MoSrF6 in P312 was studied in r²SCAN+U, where its unit cell volume equals 135.0 Å³ and its number of formula units Z equals 1.
CrNaSe2 in R-3m was studied in r²SCAN, where its unit cell volume (hexagonal axes, Z = 3) equals 249.5 Å³.